Computed values

HSE gives the vacancy-Ge pair (Va(Y)–Ge(Y)) in cubic yttria in Ia-3, cubic an association energy for Ge(Y)[+1] + Va(Y)[-3] → (Ge(Y)-Va(Y))[-2] (> 0 is attractive) of 1.28 eV.

r²SCAN predicts that the W-Mg pair (W(Hf)–Mg(Hf)) in ordered Hf0.5Zr0.5O2 in Pc, monoclinic (modeled as an ordered alloy) (remark: the host may rearrange around Mg_Hf–W_Hf(+3); the host may rearrange around Mg_Hf(+1); a lower state of Mg_Hf(+1) may be missing) has an association energy for Mg(Hf)[+1] + W(Hf)[+2] → (Mg(Hf)-W(Hf))[+3] (> 0 is attractive) of 0.21 eV.

r²SCAN gives the vacancy-Al pair (Va(Ga)–Al(Zn)) in IGZO in P2/m, monoclinic (modeled as an ordered alloy) (remark: the host may rearrange around Al_Zn–v_Ga(+1); Al_Zn–v_Ga can rearrange into a lower defect; the host may rearrange around v_Ga(0); v_Ga can rearrange into a lower defect) an association energy for Al(Zn)[+1] + Va(Ga)[0] → (Al(Zn)-Va(Ga))[+1] (> 0 is attractive) of 0.70 eV.

HSE gives the Zr-Ca pair (Zr(Hf)–Ca(Hf)) in monoclinic hafnia an association energy for Fermi level in the middle of the gap (> 0 is attractive) of 0.05 eV and an association energy for Fermi level at the conduction band minimum (> 0 is attractive) of -0.05 eV.

HSE gives Mg on Al's site next to a vacancy of Al in wurtzite AlN in P63mc (remark: Mg_Al–v_Al(-4) may not be converged; Mg_Al–v_Al can rearrange into a lower defect; v_Al can rearrange into a lower defect) an association energy for Mg(Al)[-1] + Va(Al)[-3] → (Mg(Al)-Va(Al))[-4] (> 0 is attractive) of -1.35 eV.

HSE predicts that the Be-As pair (Be(Ga)–As(Ga)) in zinc-blende gallium(III) arsenide in F-43m, cubic has an association energy for As(Ga)[+2] + Be(Ga)[-1] → (As(Ga)-Be(Ga))[+1] (> 0 is attractive) of 0.57 eV, an association energy for As(Ga)[+1] + Be(Ga)[-1] → (As(Ga)-Be(Ga))[0] (> 0 is attractive) of 0.32 eV and an association energy for As(Ga)[0] + Be(Ga)[-1] → (As(Ga)-Be(Ga))[-1] (> 0 is attractive) of 0.07 eV.

r²SCAN gives the F-Al pair (F(O)–Al(Ti)) in rutile titania in P42/mnm, tetragonal (remark: sensitive to the host's soft mode) an association energy for Al(Ti)[-1] + F(O)[+1] → (Al(Ti)-F(O))[0] (> 0 is attractive) of 0.11 eV.

r²SCAN gives Sb on Si's site next to a vacancy of Ge in zinc-blende SiGe in F-43m (an ordered alloy) (remark: Sb_Si–v_Ge(-1) can rearrange into a lower defect; Sb_Si–v_Ge can rearrange into a lower defect; v_Ge(-2) can rearrange into a lower defect) an association energy for Sb(Si)[+1] + Va(Ge)[-2] → (Sb(Si)-Va(Ge))[-1] (> 0 is attractive) of 1.98 eV.